Simulation summary

With r2SCAN+rVV10 with HSE06 band edges, we obtain for I-42d SiO2(001) on F-43m GaP(100) a hole barrier from the film into the substrate of -3.54 eV and an electron barrier from the substrate into the film of 2.08 eV.

With DFT (r2SCAN), we obtain for the (11-20) surface of LaPO4 (P6222) (ending in half a plane of O over half a plane of O, half a plane of La2P2, half a plane of O, 2 O, half a plane of O and LaP) an outward relaxation of surface O atoms relative to the slab center of -0.11 Å.

Calculations on the (010) C10H18N2O7 surface (#7) (outermost layer H (out of CHO), subsurface O (out of CO), HO (out of H2O), H (out of H2O), CH, C (out of CO), CO (out of CHO) and C) with r2SCAN+rVV10 yield a surface energy γ of 0.26 J/m2.

Calculations on VCo3Al2 (#123) (+2.4% uniaxial strain along [001], other dimensions held) with hybrid DFT (HSE06) (remark: doubtful: the run may have ended in a false, metastable or unconverged electronic or spin state; without LO-TO splitting) yield a highest optical phonon frequency at Γ of 324 cm⁻¹.

With r2SCAN+rVV10, we obtain for C13H15Cl4N3O2Sn (P-1) an avg. Bader charge (N) of -1.35 e, an avg. Bader charge (H) of 0.13 e, an avg. Bader charge (Sn) of 2.25 e, an avg. Bader charge (C) of 0.38 e, an avg. Bader charge (O) of -1.24 e and an avg. Bader charge (Cl) of -0.63 e.

With r2SCAN+rVV10, we obtain for Cd5SeS4 (#160) a shear modulus G of 15.7 GPa, a Young's modulus of 43.3 GPa, a Poisson's coefficient ν of 0.38, a ρ of 4.98 g/cm^3, a modulus of hydrostatic compression of 61.0 GPa and a universal elastic anisotropy (A_U) of 1.5.

Calculations on substitutional silicon on the nitrogen site (Si_N) in w-boron nitride (in the growth that favours it most) with r2SCAN with HSE06 band edges (remark: further charges may be stable) yield a formation energy with the Fermi level at midgap of 9.45 eV.

Calculations on MnRhZn6 (P-6m2) with DFT (r2SCAN) yield a minimum Mn–Zn interatomic distance of 2.66 Å, a minimum Rh–Zn interatomic distance of 2.67 Å and a smallest zinc–zinc separation d_min of 2.67 Å.

Calculations on BaFeCr2O8 (C2/m) with r2SCAN+U yield a μ_0M_s of 0.26 T.

With DFT (r2SCAN), we obtain for the 99Ru Mössbauer parameters of Sc3Ru2Sn (#123) an isomeric shift of ruthenium referred to Ru metal of -0.15 mm/s, a nuclear quadrupole coupling constant of ruthenium of 0.27 mm/s, a V_zz at the Ru nucleus of 3.48 ×10²¹ V/m² and a (V_xx − V_yy)/V_zz at the Ru site of 0.00.

Calculations on F-43m InP(110) on Fddd Ag2SeO4(011) with r2SCAN+rVV10 with HSE06 band edges yield a hole barrier from the film into the substrate of 1.43 eV and an electron barrier from the substrate into the film of 0.776 eV.

Calculations on InGa2Se4 (#9) with Boltzmann equation in r2SCAN+rVV10 yield a fraction of the phonon thermal conductivity carried by interband tunneling at 300 K (r2SCAN BTE) of 36.00 %, a ratio of maximum to minimum directional lattice thermal conductivity at 300 K from the Boltzmann transport equation with the r2SCAN functional of 1.96, a lowest principal lattice thermal conductivity at 300 K from the phonon Boltzmann equation with r2SCAN force constants of 0.29 W/(m·K), a mean phonon Γ/ω at 300 K (r2SCAN BTE) of 4.50 % and a mean phonon thermal conductivity κ_ph at 300 K calculated using r2SCAN with van der Waals corrections of 0.44 W/(m·K).

With DFT (r2SCAN), we obtain for La3Ag2Au9 (#71) a plasma frequency ω_p of 3.69 eV, an RMS Fermi velocity of 5.30 ×10⁵ m/s, an electrical resistivity times electron MFP of 20.4 ×10⁻¹⁶ Ω m², a lowest Drude plasma frequency of 2.92 eV, a largest principal plasma frequency of 4.58 eV and a resistivity scaling figure of merit ρλ for the best axis of 14.0 ×10⁻¹⁶ Ω m².

With r2SCAN+rVV10, we obtain for C18H13AuFP (#2) a conduction-band effective mass of 2.50 m₀.

With G0W0+BSE, we obtain for GeIBr2 (#12) (at 3 GPa) a binding energy E_b of the lowest-energy direct exciton of 0.639 eV, an optical gap (lowest bright exciton) of 3.554 eV and an index of refraction n at a wavelength of 589 nm accounting for electron-hole attraction of 2.184.

With r2SCAN+rVV10, we obtain for Ba3Sr3Sb4As2 (#189) an energy spacing of the two uppermost valence bands of 0.00 eV.

With r2SCAN+rVV10, we obtain for Cd2GeSiAs4 (#82) a shear modulus G of 32 GPa and a Young's modulus of 84 GPa.

With DFT-PBEsol, we obtain for Fe2CuAl3 (#123) (remark: the magnetic order is undecided) a net spin moment of 0.06 Bohr magnetons per atom.

With r2SCAN+U, we obtain for Li6FeV3(PO4)6 (P1) a number of electrons in occupied 2p states per O atom of 5.1 and an occupied O 2p band center relative to the valence band maximum of -4.53 eV.

Calculations on FeCo7 (#225) with DFT (r2SCAN) yield a shear modulus G of 91.7 GPa, a Young's modulus of 240 GPa, a Poisson's coefficient ν of 0.31, a ρ of 8.87 g/cm^3, a modulus of hydrostatic compression of 205 GPa and a universal elastic anisotropy (A_U) of 2.2.

With QSGW with the vertex, we obtain for zircon-type yttrium orthoarsenate (#141) a vertex-corrected QSGW band gap of 7.94 eV and a vertex-corrected QSGW direct band gap of 7.94 eV.

With DFT (r2SCAN), we obtain for Zr4GaGe3 (#6) an orbital-resolved DOS at E_F for Zr 4d (eV⁻¹ per Zr atom) of 0.70, an orbital-resolved DOS at E_F for Ga 4s (eV⁻¹ per Ga atom) of 0.010, an orbital-resolved DOS at E_F for Ga 4p (eV⁻¹ per Ga atom) of 0.12, an orbital-resolved DOS at E_F for Ge 4s (eV⁻¹ per Ge atom) of 0.009 and an orbital-resolved DOS at E_F for Ge 4p (eV⁻¹ per Ge atom) of 0.092.

Calculations on Sr2YFeO6 (#225) with HSEsol (remark: not the ground state; doubtful) yield a hole effective mass (harmonic mean over directions) of 1.255 m₀.

With r2SCAN+rVV10, we obtain for C2/m Ni3Sn4 (100) on a P4/nmm HfSiS (001) substrate a shortest interfacial contact distance of 2.08 Å.